Simulation summary

| compound | space group | case | functional | remark | result |
|---|---|---|---|---|---|
| P-3m1 Sb2Te(0001) on P42/mnm TiO2(100) | - | - | r2SCAN+rVV10 with HSE06 band edges | this method failed a lab check: a barrier's change between two metals on one substrate | n-type SBH 0.48 eV; p-type SBH 2.90 eV |
| a-La0.9Si0.1O1.55 in contact with GaN | - | - | dielectric-dependent PBE0 | a learned potential made the glass | calculated energy gap of the insulator 5.44 eV |
| Ba1 F12 Sb2 | P-1, #2 | O replacing F (O_F), on the 2i (0.13, 0.46, 0.85) site | r2SCAN+rVV10 with HSE06 band edges | further charges may be stable | number of unpaired electrons in the +3 charge state 0.00; number of unpaired electrons in the +2 charge state 1; number of unpaired electrons in the +1 charge state 0.00; number of unpaired electrons in the 0 charge state 1; number of unpaired electrons in the -1 charge state 0.00 |
| Na1 P2 Rb1 Zn2 | P-3m1, #164 | Pm replacing Na (Pm_Na) | r2SCAN with HSE06 band edges | further charges may be stable | number of unpaired electrons outside 4f shells in charge state +2 0.00; number of unpaired electrons outside 4f shells in charge state +1 1 |